BeZnSnPbP4 (space group I-4)
functional: HISS
conventional cell volume (16 atoms): 341.7 Å³

LaPdSi (space group P63/mmc)
functional: DFT-PBEsol
cell volume V: 130.5 Å³
number of formula units Z: 2

FePt3Zn2 (space group P4/mmm)
functional: SOGGA
cell volume V (Z = 1): 82.64 Å³
volume per atom: 13.77 Å³

CaYPt2 (space group P4/mmm)
functional: r²SCAN+SOC
volume of the unit cell (Z = 1): 84.25 Å³

KIrS2 (space group R-3m)
functional: DFT-PBEsol
conventional cell volume (hexagonal axes): 233.6 Å³
number of atoms in the cell: 12

CdMgTe2 (space group P3m1)
functional: PET-MAD-S 1.6 (machine-learned potential)
volume of the unit cell: 137.9 Å³
number of formula units Z: 1
volume per atom: 34.48 Å³

ZrCu2Hg (space group Fm-3m)
functional: MS2
unit cell volume: 250.5 Å³
number of atoms in the cell: 16

MgNi6Ge6 (space group P6/mmm)
functional: DFT-PBEsol
unit cell volume (13 atoms): 170.0 Å³

MnHfN2 (space group P2/c)
functional: DFT-r2SCAN
unit-cell volume: 91.84 Å³
number of formula units Z: 2
volume per atom: 11.48 Å³

MgZn2O3 (space group Imm2)
functional: rigid-ion Morse (force field)
volume of the unit cell: 141.7 Å³
number of atoms in the cell: 12
volume per atom: 11.81 Å³

AgCo2Al3 (space group P2/m)
functional: DFT (LDA)
cell volume V: 75.91 Å³
number of atoms in the cell: 6

Ni6Al5Ge (space group Cmmm)
functional: DFT-r2SCAN
conventional cell volume (Z = 2): 282.8 Å³